First-principles data

HgReCl6 [P-31c]
functional: r2SCAN+rVV10
unit cell volume: 414.2 Å³
number of formula units Z: 2

intermetallic LaPd3Al2 [P6/mmm]
functional: r2SCAN
conventional cell volume (6 atoms): 109.7 Å³

Ag2TeI4 [I4/m]
functional: PBEsol
volume of the unit cell: 484.7 Å³
number of atoms in the cell: 14

BBi2K3 [C2/c]
functional: PBEsol
volume of the conventional unit cell: 900.1 Å³
number of atoms in the cell: 24

perovskite calcium manganite [Pnma]
functional: r2SCAN
volume of the conventional unit cell: 204.8 Å³
number of formula units Z: 4

NaBiTi2O6 [R3]
functional: HSE06
volume of the unit cell (hexagonal axes): 351.3 Å³
number of formula units Z: 3

PSeU [P4/nmm]
functional: rVV10
volume of the unit cell: 131.7 Å³
number of formula units Z: 2
volume per atom: 21.95 Å³

TiWC (titanium tungsten carbide) [P3m1]
functional: PBEsol
unit cell volume (3 atoms): 36.99 Å³

Nb8Ni [I4/mmm]
functional: PBEsol
unit cell volume (18 atoms): 301.9 Å³

O6PdPtSb [C2/c]
functional: r2SCAN
volume of the conventional unit cell: 410.4 Å³
number of atoms in the cell: 36

intermetallic Ta4Co6RhCu [Cm]
functional: PBEsol
unit cell volume (24 atoms): 305.4 Å³

Be9Al2As8 [P-4]
functional: r2SCAN
conventional cell volume: 312.2 Å³
number of atoms in the cell: 19

Cu2CdSiS4 [C2]
functional: r2SCAN
unit cell volume: 307.1 Å³
number of atoms in the cell: 16

MgHg2Be3S6 (magnesium mercury beryllium sulfide) [Cm]
functional: r2SCAN
cell volume V (24 atoms): 455.5 Å³
volume per atom: 18.98 Å³

ScFeSi (scandium iron silicide) [Pnma]
functional: r2SCAN
unit cell volume: 184.6 Å³
number of formula units Z: 4

Pd3Zn [Pm-3m]
functional: HSE06
volume of the conventional unit cell (4 atoms): 58.57 Å³
volume per atom: 14.64 Å³

In2SeS [R3m]
functional: LDA
cell volume (hexagonal axes, 12 atoms): 319.9 Å³
volume per atom: 26.66 Å³

STeZn2 [P-4m2]
functional: Stillinger-Weber (force field)
conventional cell volume: 96.93 Å³
number of formula units Z: 1

intermetallic MnIrCo4 [F-43m]
functional: r2SCAN
cell volume: 288.6 Å³
number of formula units Z: 4

Na4CdO3 (sodium cadmium oxide) [P-1]
functional: r2SCAN
cell volume V (16 atoms): 238.1 Å³
volume per atom: 14.88 Å³

Be5CdO6 (beryllium cadmium oxide) [Cm]
functional: MACE-MPA-0 (machine-learned potential)
unit-cell volume: 214.7 Å³
number of formula units Z: 2

half-Heusler ZrNiSn [F-43m]
functional: LAK
volume of the conventional unit cell: 240.2 Å³
number of atoms in the cell: 12

Sr4S3Se [Pm-3m]
functional: r2SCAN
unit cell volume: 227.8 Å³
number of atoms in the cell: 8
volume per atom: 28.48 Å³

FeCoP [F-43m]
functional: r2SCAN
cell volume V: 139.2 Å³
number of atoms in the cell: 12